Simulation summary

crystal; space group; method; 5p orbital population per Ba atom (occupied states); occupied Ba 5p band center relative to the valence band maximum [eV]; 5d orbital population per La atom (occupied states); occupied La 5d band center relative to the valence band maximum [eV]; 4f orbital population per La atom (occupied states); occupied La 4f band center relative to the valence band maximum [eV]
Ru3LaBa4O12; C2/m; r2SCAN; 5.9; -12.45; 1.3; -3.91; 0.3; -2.96